Simulation summary

Q: What does DFT-r2SCAN give for Mg5AgIn (space group P4/mmm, No. 123)?
A: The reflectance (λ = 450 nm) is 82 %, the reflectance (λ = 550 nm) is 82 %, the reflectance (λ = 633 nm) is 83 % and the reflectance (λ = 650 nm) is 83 %.

Q: What does DFT-r2SCAN give for Nb10Si7 (space group P-31m, No. 162)?
A: The reflectance (λ = 450 nm) is 50 %, the reflectance (λ = 550 nm) is 51 %, the reflectance (λ = 633 nm) is 57 % and the reflectance (λ = 650 nm) is 57 %.